Computed values

* AuInTe2 (space group I-42m), electrons: r2SCAN + SOC Seebeck coefficient α for a doping density of 1e+18/cm³ at 600 K -465 uV/K, Seebeck coefficient α for a doping density of 1e+19/cm³ at 600 K -277 uV/K, Seebeck coefficient α for a doping density of 1e+20/cm³ at 600 K -146 uV/K, Seebeck coefficient α for a doping density of 1e+21/cm³ at 600 K -55 uV/K
* La2PtO4 (space group Cmce), electrons: HSE06 + SOC Seebeck coefficient α for a doping density of 1e+18/cm³ at 600 K -627 uV/K, Seebeck coefficient α for a doping density of 1e+19/cm³ at 600 K -428 uV/K, Seebeck coefficient α for a doping density of 1e+20/cm³ at 600 K -230 uV/K, Seebeck coefficient α for a doping density of 1e+21/cm³ at 600 K -54 uV/K